Computed values

Formula; Symmetry; System; Method; Surface EA [eV]; observed
Rh2O3(II)-type Al₂O₃ (100); -; outermost layer O, subsurface Al, from the bulk band edges; r²SCAN; 0.50; Al2O3 (amorphous): surface electron affinity = 3 eV
rhombohedral BaCo₂P₂O₈ (0001); R-3; outermost layer Co, subsurface 3 O, from the bulk band edges; HSE; 3.08; -